Simulation summary

Task: estimate the PET-OMat-S (machine-learned potential) result for Y₅InN₆ (space group P2/m, monoclinic) (+2.4% biaxial strain in the (010) plane).
Answer: frequency of the lowest Γ-point optical mode (negative values denote imaginary frequencies) 61.34 cm⁻¹

Task: estimate the r2SCAN, against HSE06's band edges result for Cu on Mg's site in MgGeO3 (space group Pbca).
Answer: donor ionization energy ΔE_D from the conduction band edge 3.70 eV, acceptor ionisation energy (E_A − E_V) 4.18 eV and depth ΔE of the deepest defect level from the closer of E_c and E_v 1.29 eV

Q: What does HSE give for CoBiS (space group Pmn2₁, orthorhombic) (+1.5% biaxial strain in the (010) plane)?
A: The frequency of the lowest Γ-point optical mode (negative values denote imaginary frequencies) is 88.21 cm⁻¹.

Q: What does r2SCAN+rVV10 give for Cs₂HgPtCl₆ (space group I4/mmm, tetragonal)?
A: The electron density-of-states effective mass is 1.0 m0, the conduction band effective density of states N_c at 300 K is 2.5e+19 per cm³, the energy separation to the next conduction band is 2.03 eV, the hole eff. mass is 0.74 m0, the m*_DOS,h is 4.3 m0 and the effective density of states in the valence band at 300 K is 2.2e+20 per cm³.

Task: estimate the r2SCAN+U result for NaMgFe(SO₄)₃ (space group R3c, rhombohedral).
Answer: bulk modulus B_0 84 GPa

Task: estimate the r2SCAN+SOC result for negative charge carriers (e⁻) in samarium niobate (SmNbO₄) (space group C2/c, monoclinic).
Answer: absolute Seebeck coefficient S(T = 300 K) at doping level N = 1e+18 cm⁻³ -650 μV K⁻¹, absolute Seebeck coefficient S(T = 300 K) at doping level N = 1e+19 cm⁻³ -453 μV K⁻¹, absolute Seebeck coefficient S(T = 300 K) at doping level N = 1e+20 cm⁻³ -262 μV K⁻¹ and absolute Seebeck coefficient S(T = 300 K) at doping level N = 1e+21 cm⁻³ -104 μV K⁻¹

Task: estimate the HSE result for ZrSiNbN₃ (space group P3m1, trigonal).
Answer: calculated bandgap 0.00 eV

Q: What does r²SCAN give for Sc₂Rh₅Te (space group Pbam, orthorhombic)?
A: The real relative permittivity (n² − k²) at 633 nm is 5.1 and the imaginary relative permittivity (2nk) at 633 nm is 31.